PBEsol predicts that Rb2LiCrI6 (space group P-3m1) has a unit cell volume of 369.7 Å³ and a number of atoms in the cell of 10.